crystal, space group, method, bulk modulus B [GPa]
Zr3CTe, Cmcm, r2SCAN+rVV10, 137
Ni(H2PO4)2·2H2O, P2_1/c, r2SCAN+U+rVV10, 56
Ta2MoO6, P-31m, r2SCAN+U, 192
Zr6Ga2Al, P-62m, DFT-PBEsol, 110
aluminum monotelluride, R3m, r2SCAN+D4, 23
In2AlGaP2Sb2, Pm, DFT-PBEsol, 58
pentascandium octachloride, C2/m, r2SCAN+rVV10, 28
MgBeTe2, Pna2_1, r2SCAN+rVV10, 48
Bi17W3O34, P1, r2SCAN+U, 51
TaRhCoZn, I-4m2, DFT-HSE06, 231
SrCu4P2, R-3m, DFT-r2SCAN, 97
Pt3Sn2Bi, Cmcm, DFT-r2SCAN, 133